DFT results

Crystal  Symmetry  Case  Functional  Remark  Result
Ta₄FeSe₄  Pbam, #55  -  r²SCAN+rVV10  -  formation enthalpy -0.68 eV/atom
Au₂YBaGe₂  P3̄m1, #164  -  r2SCAN meta-GGA  -  interband contribution to ε2 at 0.5 eV 22; interband contribution to ε2 at 0.75 eV 18; interband contribution to ε2 at 1 eV 20; interband contribution to ε2 at 1.25 eV 23; interband contribution to ε2 at 1.5 eV 19; interband contribution to ε2 at 2 eV 19
Co₂TaTi  Fm3̄m, #225  -  r2SCAN meta-GGA  -  R at λ = 450 nm 49 %; R at λ = 550 nm 47 %; R at λ = 633 nm 47 %; R at λ = 650 nm 47 %
BiNi₂Hf₂  P4/mbm, #127  -  r2SCAN meta-GGA  -  real part of the relative permittivity at 633 nm 1.4; dielectric loss factor ε″ at 633 nm wavelength 24
silver metaniobate  Pm3̄m, #221  electrons as charge carriers  r²SCAN+SOC  -  (PF/τ)_max (300 K) 29 ×10¹⁰ W/(m K² s); (PF/τ)_max (600 K) 70 ×10¹⁰ W/(m K² s); (PF/τ)_max (900 K) 110 ×10¹⁰ W/(m K² s)
Ge₃₈Sb₆Te₂₉Se₂₇ glass  -  -  r²SCAN+rVV10  a learned potential made the glass  ρ 5.16 g/cc
Al₂SiSe  I4̄2d, #122  -  r2SCAN meta-GGA  -  modulus of rigidity (G) 36 GPa; Young's modulus 91 GPa
Cd₈SeS₃Te₄  C2, #5  -  Stillinger-Weber (force field)  without LO-TO splitting  maximum zone-center phonon frequency (no LO-TO splitting) 352 cm⁻¹